Computed values

- orthorhombic BaNd2S4 [Pnma, #62]: r²SCAN with independent particles and HSE06's gap spread of the onset of absorption between polarisations 0.22 eV, electronic permittivity by independent particles 5.74, limiting solar efficiency of a film 500 nm thick 3.9 %, absorption coefficient at 589 nm 0.00 per μm
- cubic TiPo3O8 [Ia-3, #206], gap: HSE06, wavelength: 589, thickness: 500: r²SCAN with independent particles and HSE06's gap spread of the onset of absorption between polarisations 0.00 eV, absorption coefficient at 589 nm 0.00 per μm, limiting solar efficiency of a film 500 nm thick 0.0 %, electronic permittivity by independent particles 5.60, Abbe number 20.0